Mo2O4(P2O7) [No. 62]
functional: r2SCAN
volume of the unit cell: 850.8 Å³
number of formula units Z: 4

Heusler ScPd2Sn
functional: r2SCAN
unit cell volume: 280.0 Å³
number of formula units Z: 4
volume per atom: 17.50 Å³

ordered Zr0.5Ti0.5As [No. 186]
functional: r2SCAN
unit cell volume (8 atoms): 151.0 Å³

BaSr6Mg [No. 38]
functional: r2SCAN
conventional cell volume: 840.6 Å³
number of formula units Z: 2
volume per atom: 52.54 Å³

ZrTaC2 [No. 123]
functional: PBEsol
conventional cell volume (Z = 1): 46.98 Å³

Co4Ru5 [No. 139]
functional: PBEsol
cell volume (18 atoms): 215.2 Å³

MnVO3(SO4) [P1]
functional: r²SCAN+U+rVV10
cell volume V (10 atoms): 125.3 Å³

CaNi2Sb2O4Se2 [No. 139]
functional: r²SCAN+rVV10
volume of the unit cell: 357.2 Å³
number of atoms in the cell: 22
volume per atom: 16.24 Å³

Ge3Si3N8 [No. 9]
functional: HSE06
volume of the conventional unit cell: 637.0 Å³
number of formula units Z: 4

Na2RuO2Cl4 [No. 139]
functional: PBEsol
unit cell volume (Z = 2): 353.4 Å³
volume per atom: 19.64 Å³

PdAu5Al6 [No. 12]
functional: PBEsol
volume of the conventional unit cell (24 atoms): 389.9 Å³

AlB2-type ZrB2 [P6/mmm]
functional: LDA
cell volume: 29.59 Å³
number of formula units Z: 1

Ba2FeTaO6 [P4/mmm]
functional: PET-OMat-S (machine-learned potential)
remark: not the ground state
unit cell volume: 138.8 Å³
number of atoms in the cell: 10

ilmenite-type magnesium metagermanate [No. 148]
functional: HSE06
cell volume V (hexagonal axes, Z = 6): 289.9 Å³
volume per atom: 9.664 Å³

monoclinic wolframite-type copper tungstate [No. 13]
functional: r2SCAN
remark: not the ground state
conventional cell volume: 130.3 Å³
number of formula units Z: 2

CdHgS2 [Pmn21]
functional: PBEsol
unit-cell volume (8 atoms): 200.8 Å³
volume per atom: 25.10 Å³